Simulation summary

N2 O3 Ti3 in Cmcm; DFT (r2SCAN); percent change of axes for 1 percent of volume (a): 0.19; percent change of axes for 1 percent of volume (b): 0.43; percent change of axes for 1 percent of volume (c): 0.39
rhombohedral perovskite LaNiO3; r2SCAN+U (remark: In frozen waves, with the same functional and other k-points, the mode nearest to the one at 80 cm⁻¹ lies at 66, so that frequency is doubtful); percent change of axes for 1 percent of volume (a): 0.35; percent change of axes for 1 percent of volume (c): 0.30
F4 O5 Sr3 Ti2 in I4/mmm; DFT (r2SCAN); percent change of axes for 1 percent of volume (a): 0.20; percent change of axes for 1 percent of volume (c): 0.59
Ag2 O11 Ta4 in R-3c; DFT (r2SCAN); percent change of axes for 1 percent of volume (a): 0.33; percent change of axes for 1 percent of volume (c): 0.33
Cs1 Ge4 Li12 Na3 O16 in I4/m; DFT (r2SCAN); percent change of axes for 1 percent of volume (a): 0.36; percent change of axes for 1 percent of volume (c): 0.28
Cu1 O4 Se1 in Pnma; DFT (r2SCAN); percent change of axes for 1 percent of volume (a): 0.04; percent change of axes for 1 percent of volume (b): 0.46; percent change of axes for 1 percent of volume (c): 0.51